* BrClCs2F4 in P2/m: LDA unit cell volume 188.5 Å³, number of formula units Z 1
* Rb2PbS2 in Ibam: GGA-PBEsol unit cell volume 703.4 Å³, number of atoms in the cell 20, volume per atom 35.17 Å³
* Se9S2 in C2: HSE volume of the conventional unit cell 1512 Å³, number of atoms in the cell 44, volume per atom 34.36 Å³
* WGaF6 in F-43m: WC volume of the unit cell 555.9 Å³, number of formula units Z 4
* cesium dibromoiodate(I) in R-3m: AM05 cell volume V (hexagonal axes) 463.7 Å³, number of formula units Z 3, volume per atom 38.64 Å³
* tristrontium diantimonide in P-3m1: r2SCAN+rVV10 unit-cell volume 190.7 Å³, number of atoms in the cell 5, volume per atom 38.13 Å³
* YTi2Pd9 intermetallic in P4/mmm: r²SCAN cell volume V 186.4 Å³, number of atoms in the cell 12
* CrO12P2Sn2 in Pbcn: r2SCAN+rVV10 unit cell volume (68 atoms) 930.2 Å³
* BaSrTi2O6 in Fm-3m: revPBE unit-cell volume 517.6 Å³, number of atoms in the cell 40
* C2Ge2HfSi3 in Cm: GGA-PBEsol volume of the conventional unit cell 232.0 Å³, number of atoms in the cell 16
* orthorhombic zinc silicon nitride in Pna21: MACE-MPA-0 (machine-learned potential) cell volume (Z = 4) 170.1 Å³
* manganese nitride Mn4N3 in I4/mmm: r²SCAN unit-cell volume 141.5 Å³, number of formula units Z 2
* tantalum vanadium oxide TaVO5 in I4mm: GGA-PBEsol unit cell volume 236.8 Å³, number of formula units Z 2
* potassium barium indium sulfide KBa2InS4 in Ama2: r2SCAN+rVV10 unit-cell volume (Z = 4) 865.3 Å³, volume per atom 27.04 Å³
* calcium indium telluride CaIn2Te4 in I-4: AM05 volume of the unit cell 494.9 Å³, number of atoms in the cell 14
* NbRh intermetallic in P2/m: HSE unit cell volume (Z = 3) 92.81 Å³
* Mg4CdPbBi2 intermetallic in R3m: r²SCAN unit cell volume (hexagonal axes) 666.7 Å³, number of formula units Z 3
* CGe2Si in Pmm2: PET-MAD-S 1.6 (machine-learned potential) (remark: doubtful: it relaxed to a cell whose proportions differ from the given one's by over 8%) unit cell volume (4 atoms) 63.65 Å³
* niobium tin germanide Nb12SnGe3 in Fm-3: r²SCAN cell volume V 1117 Å³, number of formula units Z 4
* Ba3FeMoTcO9 in P4mm: r²SCAN unit cell volume 198.8 Å³, number of atoms in the cell 15, volume per atom 13.25 Å³
* barium strontium oxide Ba5SrO6 in C2/m: GGA-PBEsol cell volume 480.5 Å³, number of formula units Z 2
* Cs2F4O2Os in C2/m: r2SCANh cell volume V 337.6 Å³, number of atoms in the cell 18
* calcium nickel nitride in P42/mmc: r²SCAN unit-cell volume (Z = 2) 87.57 Å³
* HfPt8 intermetallic in I4/mmm: HISS cell volume 277.0 Å³, number of formula units Z 2